| Crystal | Space group | Theory | Result |
|---|---|---|---|
| CaBeZnAs2 | P3m1 | r2SCAN+rVV10 | conventional cell volume 95.85 Å³; number of formula units Z 1; volume per atom 19.17 Å³ |
| TaCo3 | No. 194 | r2SCAN | conventional cell volume (8 atoms) 93.22 Å³; volume per atom 11.65 Å³ |